Calculated properties

Within r²SCAN, MoGeSi in Fdd2, No. 43 is found to have a volume of the unit cell of 341.0 Å³ and a number of atoms in the cell of 24.
Within r²SCAN, Sr2CuO4 in I4/mmm, No. 139 is found to have a cell volume of 182.6 Å³ and a number of atoms in the cell of 14.
FeSi-type chromium monogermanide was studied in HSE06 (remark: doubtful: the cells may be in different spin or electronic states, so their differences needn't come from the stated change), where its conventional cell volume (Z = 4) equals 128.9 Å³.
LaSc3Lu4S12 in Pm, No. 6 was studied in PBEsol, where its unit cell volume (Z = 1) equals 425.5 Å³.
Within r²SCAN, Ca4AuHgCd2 in P4/mmm, No. 123 is found to have a volume of the unit cell of 210.2 Å³ and a number of atoms in the cell of 8.
MgZnO2 in P3m1, No. 156 was studied in PBEsol, where its cell volume V (4 atoms) equals 47.43 Å³ and its volume per atom equals 11.86 Å³.
AlSiTe3 in P-31m, No. 162 was studied in r²SCAN+rVV10, where its unit cell volume equals 291.6 Å³ and its number of atoms in the cell equals 10.
Within r²SCAN, Zr3TiSb4 in P3m1, No. 156 is found to have a unit-cell volume of 193.2 Å³ and a number of formula units Z of 1.
Within AM05, rutile GeO2 in P42/mnm is found to have a conventional cell volume of 56.68 Å³ and a number of formula units Z of 2.
Within PBEsol, Cs2CaCd2Te4 in C2/m, No. 12 is found to have a conventional cell volume of 660.7 Å³ and a number of atoms in the cell of 18.
Within r²SCAN+D4, CaH2O2 in P-3m1 is found to have a unit cell volume of 52.87 Å³ and a number of atoms in the cell of 5.
InGa3O6 in Cm, No. 8 was studied in MACE-MPA-0 (machine-learned potential), where its unit cell volume equals 244.9 Å³ and its number of formula units Z equals 2.
Within r²SCAN, Rh3InC in Pm-3m is found to have a unit cell volume of 68.30 Å³ and a number of atoms in the cell of 5.
AlOBr in Pmmn was studied in rev-vdW-DF2, where its unit-cell volume equals 100.1 Å³ and its number of formula units Z equals 2.
Within PBEsol, Sc2TiInO in P4/mmm, No. 123 is found to have a unit-cell volume (5 atoms) of 80.42 Å³.
Ta2TiNb3Mo10 in Amm2, No. 38 was studied in r²SCAN, where its conventional cell volume equals 520.7 Å³ and its number of formula units Z equals 2.